{"formula": "In2AgAsS2", "sg": "P-4m2", "xc": "r2SCAN", "volume of the unit cell (Z = 2) [Å³]": 310.4, "volume per atom [Å³]": 25.87}
{"formula": "TeCl4", "sg": "C2/c", "xc": "PET-OMATPES (a learned potential that was trained on r²SCAN), at its own relaxed structure and not DFT's", "volume of the unit cell [Å³]": 2533, "number of formula units Z": 16, "volume per atom [Å³]": 31.66}
{"formula": "LaIn3", "sg": "Pm-3m", "xc": "r²SCAN+rVV10", "volume of the unit cell (4 atoms) [Å³]": 106.3}
{"formula": "ZnAg2Ca3", "sg": "P2/m", "xc": "r2SCAN", "volume of the unit cell [Å³]": 148.9, "number of atoms in the cell": 6, "volume per atom [Å³]": 24.81}
{"formula": "TiPtSe2Te2", "sg": "Pm", "xc": "r²SCAN+D3(BJ)", "volume of the unit cell [Å³]": 145.6, "number of formula units Z": 1}
{"formula": "Nb7Mn4Pd2", "sg": "C2/m", "xc": "r2SCAN", "volume of the unit cell (Z = 2) [Å³]": 422.5}
{"formula": "Au2Pd6Ni", "sg": "Fmmm", "xc": "r2SCAN", "volume of the unit cell (Z = 4) [Å³]": 545.4}
{"formula": "Al2Se3", "sg": "Cc", "xc": "PBEsol", "volume of the unit cell (Z = 4) [Å³]": 491.0, "volume per atom [Å³]": 24.55}
{"formula": "NiFeMn6", "sg": "Pm-3", "xc": "PET-OMat-S (machine-learned potential)", "volume of the unit cell (Z = 1) [Å³]": 86.78, "volume per atom [Å³]": 10.85}
{"formula": "InAl5", "sg": "C2/m", "xc": "SevenNet-0 (machine-learned potential)", "remark": "doubtful: it relaxed to a cell whose proportions differ from the given one's by over 8%", "volume of the unit cell (Z = 2) [Å³]": 224.2}
{"formula": "InSb2S4Cl", "sg": "C2/m", "xc": "HSE06+D3", "volume of the unit cell [Å³]": 740.5, "number of formula units Z": 4, "volume per atom [Å³]": 23.14}
{"formula": "Cd2LiNaF6", "sg": "R3", "xc": "r2SCAN", "volume of the unit cell (hexagonal axes) [Å³]": 389.4, "number of formula units Z": 3}
{"formula": "Ru4Cu2NiAl7", "sg": "C2/m", "xc": "PBEsol", "volume of the unit cell [Å³]": 360.1, "number of atoms in the cell": 28}
{"formula": "W11Sc9Ge4Si12", "sg": "Pm", "xc": "r2SCAN", "volume of the unit cell (Z = 1) [Å³]": 573.1, "volume per atom [Å³]": 15.92}
{"formula": "Sn3Ge5Se8", "sg": "Cm", "xc": "r²SCAN+rVV10", "volume of the unit cell [Å³]": 799.8, "number of formula units Z": 2, "volume per atom [Å³]": 24.99}
{"formula": "SrMg2Cu9", "sg": "P63/mmc", "xc": "r2SCAN", "volume of the unit cell [Å³]": 354.7, "number of formula units Z": 2}
{"formula": "SiHF3", "sg": "Cmc21", "xc": "r²SCAN+D4", "volume of the unit cell [Å³]": 273.6, "number of formula units Z": 4, "volume per atom [Å³]": 13.68}
{"formula": "Be8Pd7Fe", "sg": "I4132", "xc": "r2SCAN", "volume of the unit cell (Z = 8) [Å³]": 1400, "volume per atom [Å³]": 10.94}
{"formula": "omega-phase Hf", "xc": "LDA", "volume of the unit cell [Å³]": 62.02, "number of atoms in the cell": 3}
{"formula": "W2Ta", "sg": "I4/mmm", "xc": "r2SCAN", "volume of the unit cell (6 atoms) [Å³]": 99.29}
{"formula": "MoTiN2", "sg": "R-3m", "xc": "PBEsol", "volume of the unit cell (hexagonal axes) [Å³]": 114.7, "number of atoms in the cell": 12}
{"formula": "HgCu2SiO4", "sg": "Pmn21", "xc": "r2SCAN", "volume of the unit cell (Z = 2) [Å³]": 192.0}
{"formula": "LiWO3", "sg": "R-3c", "xc": "r²SCAN+D3(BJ)", "volume of the unit cell (hexagonal axes) [Å³]": 308.9, "number of formula units Z": 6}
{"formula": "Cu2Sc", "sg": "I4/mmm", "xc": "r2SCAN", "volume of the unit cell (Z = 2) [Å³]": 88.98}
{"formula": "SrBa2S3", "sg": "P-3m1", "xc": "MS0", "volume of the unit cell (6 atoms) [Å³]": 188.1}
{"formula": "TiHf2S2Se4", "sg": "P-3m1", "xc": "r²SCAN+D3(BJ)", "volume of the unit cell (Z = 1) [Å³]": 207.9}
{"formula": "Al7Fe5Er", "sg": "Imm2", "xc": "r2SCAN", "volume of the unit cell [Å³]": 374.1, "number of atoms in the cell": 26}
{"formula": "hcp In", "xc": "HSE06", "volume of the unit cell (2 atoms) [Å³]": 53.71}
{"formula": "NaBH4", "sg": "R-3m", "xc": "PBE", "volume of the unit cell (hexagonal axes) [Å³]": 335.9, "number of atoms in the cell": 36}
{"formula": "B2 AuCs", "xc": "r2SCAN", "volume of the unit cell [Å³]": 78.08, "number of formula units Z": 1}
{"formula": "Cd2HgSe3", "sg": "Cc", "xc": "revPBE0", "volume of the unit cell [Å³]": 713.2, "number of formula units Z": 4}
{"formula": "Zr6ON2", "sg": "Pnnm", "xc": "r2SCAN", "volume of the unit cell [Å³]": 290.0, "number of formula units Z": 2}